With r2SCAN+rVV10, we obtain for Cu2WS4 in P-42m a frequency of the highest phonon mode of 460 cm⁻¹, a DOS-weighted average phonon frequency ω$_{av}$ of 225 cm⁻¹, a Θ$_{D}$ from the first moment of the phonon DOS of 431 K, a largest phonon band gap of 138 cm⁻¹, a zero-point energy (ZPE) of 41.8 meV/atom and a heat capacity per unit mass at constant volume and 298 K of 0.352 kJ/(kg K).
With r²SCAN, we obtain for Mg3Ir3Si8 in F-43m a frequency of the highest phonon mode of 453 cm⁻¹, a DOS-weighted average phonon frequency ω$_{av}$ of 246 cm⁻¹, a Θ$_{D}$ from the first moment of the phonon DOS of 472 K, a largest phonon band gap of 31 cm⁻¹, a zero-point energy (ZPE) of 45.7 meV/atom and a heat capacity per unit mass at constant volume and 298 K of 0.350 kJ/(kg K).
Calculations on C$_{2}$H$_{12}$F$_{6}$N$_{2}$Si in Pnnm with r2SCAN+rVV10 yield a frequency of the highest phonon mode of 3371 cm⁻¹, a DOS-weighted average phonon frequency ω$_{av}$ of 1144 cm⁻¹, a Θ$_{D}$ from the first moment of the phonon DOS of 2194 K, a largest phonon band gap of 1404 cm⁻¹, a zero-point energy (ZPE) of 212.7 meV/atom and a heat capacity per unit mass at constant volume and 298 K of 1.23 kJ/(kg K).
With r²SCAN, we obtain for strontium indium ruthenium oxide (Sr$_{6}$InRu$_{2}$O$_{12}$) in C2/m (remark: has imaginary modes; may be too low, without LO-TO splitting) a frequency of the highest phonon mode of 792 cm⁻¹.
With r²SCAN, we obtain for strontium zinc fluoride (SrZnF$_{4}$) in I4$_{1}$/a a frequency of the highest phonon mode of 505 cm⁻¹, a highest long-wavelength LO phonon frequency ω$_{LO}$ of 505 cm⁻¹, a DOS-weighted average phonon frequency ω$_{av}$ of 232 cm⁻¹, a Θ$_{D}$ from the first moment of the phonon DOS of 446 K, a largest phonon band gap of 56 cm⁻¹ and a zero-point energy (ZPE) of 43.2 meV/atom.
Calculations on Sc$_{2}$GeS$_{4}$ in Pnma with r²SCAN yield a frequency of the highest phonon mode of 387 cm⁻¹, a highest long-wavelength LO phonon frequency ω$_{LO}$ of 387 cm⁻¹, a DOS-weighted average phonon frequency ω$_{av}$ of 206 cm⁻¹, a Θ$_{D}$ from the first moment of the phonon DOS of 395 K, a largest phonon band gap of 0 cm⁻¹ and a zero-point energy (ZPE) of 38.3 meV/atom.
With r2SCAN+rVV10, we obtain for silver bismuth telluride (AgBiTe$_{2}$) in R-3m (remark: has imaginary modes; may be too low, without LO-TO splitting) a frequency of the highest phonon mode of 138 cm⁻¹.
With r²SCAN, we obtain for copper magnesium gallium sulfide (CuMg$_{2}$GaS$_{4}$) in I-42m a frequency of the highest phonon mode of 425 cm⁻¹, a highest long-wavelength LO phonon frequency ω$_{LO}$ of 424 cm⁻¹, a DOS-weighted average phonon frequency ω$_{av}$ of 232 cm⁻¹, a Θ$_{D}$ from the first moment of the phonon DOS of 445 K, a largest phonon band gap of 0 cm⁻¹ and a zero-point energy (ZPE) of 43.2 meV/atom.